Crystal & Symmetry & Method & Result \\
\hline
Ba2NbRuO6 & Fm-3m & r2SCAN meta-GGA & volume of the conventional unit cell 532.1 Å³; number of formula units Z 4; volume per atom 13.30 Å³ \\
Tl2PuI2Br4 & Immm & r2SCAN+rVV10 & unit cell volume (18 atoms) 673.9 Å³; volume per atom 37.44 Å³ \\
Tl2InAlTe4 & I-42m & r2SCAN+rVV10 & unit cell volume 511.2 Å³; number of formula units Z 2; volume per atom 31.95 Å³ \\
HfTa & P-3m1 & PET-OMat-S (machine-learned potential) & cell volume 81.22 Å³; number of atoms in the cell 4 \\